Calculated properties

Q: What does LMBJ give for Al2CO (P-4m2)?
A: The electron effective mass is 0.33 m_0.

Q: What does DFT-PBEsol give for SnIn2Si3O11 (P1, no. 1) (remark: doubtful: it includes the strain energy of another functional's geometry)?
A: The enthalpy of formation is -2.10 eV/atom.

Task: estimate the r²SCAN+U shifted to the HSE06 gap result for Cs2UP2O8 (P-3m1, no. 164).
Answer: photon energy at which the direct absorption coefficient reaches 1 μm⁻¹ 5.31 eV, calculated absorption threshold measured from the band-gap energy 1.98 eV, photon energy at which the direct absorption coefficient reaches 10 μm⁻¹ 5.88 eV, direct optical absorption coefficient α at λ = 589 nm 0.00 per μm and photovoltaic efficiency limit of a 0.5 μm film from direct optical transitions 0.6 %

Task: estimate the DFT (r2SCAN) result for In3AuPd4Ba2 (P-4m2, no. 115).
Answer: electronic density of states N(EF) with SO coupling 0.48 per eV per atom

Task: estimate the DFT-PBEsol result for Hg4MgTe5 (I-4m2, no. 119).
Answer: enthalpy of formation -0.27 eV/atom

Task: estimate the DFT (r2SCAN) result for the (102) surface of MgCd2ZnTe4 (I-4).
Answer: surface formation energy 0.31 J m-2

Q: What does MACE-MPA-0 (machine-learned potential) give for NiY2N2 (I4/mmm, no. 139)?
A: The enthalpy of formation is -1.31 eV/atom.

Task: estimate the hybrid DFT (HSE06) result for a chlorine-for-oxygen substitution paired with a carbon-for-oxygen substitution in m-ZrO2 (remark: the host may rearrange around C_O–Cl_O(+7); C_O–Cl_O(+7) may not be converged; a level of C_O–Cl_O may be missing).
Answer: total spin moment for q = +7 0 Bohr magnetons

Q: What does GW (G0W0@HSE06) give for AuRb2As (Cmcm, no. 63) (at the lattice parameters of Cs2AuAs)?
A: The calculated bandgap is 1.72 eV.

Q: What does r²SCAN+rVV10 give for Sr5Sb4 (Cmce, no. 64)?
A: The average Bader volume per Sr atom is 21.7 Å^3 and the average Bader volume per Sb atom is 52.1 Å^3.

Q: What does DFT (r2SCAN) give for Hf2Zn3Ga3 (Pmmm)?
A: The electronic density of states N(EF) with SO coupling is 0.22 per eV per atom.

Task: estimate the revTPSS result for Hg3AsS4Cl (P63mc).
Answer: enthalpy of formation -0.23 eV/atom